Computed values

SrPdAl3 [I4mm, No. 107] by AM05 -> conventional cell volume 205.2 Å³, number of atoms in the cell 10, volume per atom 20.52 Å³
RuNiSi2 [Pmn21, No. 31] by r²SCAN -> conventional cell volume (8 atoms) 102.0 Å³
Ce2BiAlO6 [P4/mmm, No. 123] by MACE-MPA-0 (machine-learned potential) -> conventional cell volume 139.7 Å³, number of formula units Z 1
rutile GeO2 [P42/mnm, No. 136] by r²SCAN -> conventional cell volume 56.08 Å³, number of atoms in the cell 6
ordered Mg8.5Zn2.5GaSe12 [Pm, No. 6] by HSEsol -> conventional cell volume 1203 Å³, number of atoms in the cell 48
Gd2IrO5 [Immm] by r²SCAN -> conventional cell volume (Z = 2) 250.4 Å³
YPd5Se [P4/mmm] by PET-OMAD-S (machine-learned potential) -> conventional cell volume (7 atoms) 117.5 Å³
Bi [Im-3m] by PBEsol -> conventional cell volume 59.90 Å³, number of atoms in the cell 2, volume per atom 29.95 Å³
Ba2NbSnO6 [P4/mmm] by HSE06 -> conventional cell volume (10 atoms) 141.8 Å³
RuTl3 [P42/mnm] by PET-OMat-S (machine-learned potential) -> conventional cell volume (Z = 4) 400.7 Å³
CsC [Pnma] by HSE06 (remark: doubtful: the cell isn't fully relaxed) -> conventional cell volume 509.0 Å³, number of formula units Z 8, volume per atom 31.81 Å³
Y2Sc3AlN6 [P3m1, No. 156] by PET-OMat-S (machine-learned potential) -> conventional cell volume 144.7 Å³, number of formula units Z 1
SrBr2 [Pnma, No. 62] by r²SCAN -> conventional cell volume 421.9 Å³, number of formula units Z 4
Lu2SbO2 [I4/mmm, No. 139] by HSEsol -> conventional cell volume (10 atoms) 180.7 Å³
RbBiO3 [R-3, No. 148] by r²SCAN -> conventional cell volume (hexagonal axes, Z = 6) 551.4 Å³
CuSn12Si16As3 [P1] by r²SCAN -> conventional cell volume (32 atoms) 808.3 Å³
orthorhombic bixbyite Mn2O3 by rev-vdW-DF2 -> conventional cell volume (Z = 16) 841.6 Å³, volume per atom 10.52 Å³
Hf3O [R-3c, No. 167] by SevenNet-0 (machine-learned potential) -> conventional cell volume (hexagonal axes, 24 atoms) 413.6 Å³
NaSrHfNbO6 [F-43m, No. 216] by WC -> conventional cell volume (40 atoms) 521.5 Å³
LiClO4 [P-1] by r²SCAN -> conventional cell volume (Z = 2) 147.1 Å³, volume per atom 12.26 Å³
Rh [R-3m, No. 166] by PBEsol -> conventional cell volume (hexagonal axes) 121.7 Å³, number of atoms in the cell 9
Ni4Al [I4/m, No. 87] by r2SCAN+rVV10 -> conventional cell volume 107.7 Å³, number of formula units Z 2
CuAgAl2Te4 [I-4, No. 82] by PBEsol -> conventional cell volume 453.8 Å³, number of atoms in the cell 16, volume per atom 28.36 Å³
Ni5SbTe2 [I4/mmm, No. 139] by r2SCAN+rVV10 -> conventional cell volume (16 atoms) 270.2 Å³, volume per atom 16.89 Å³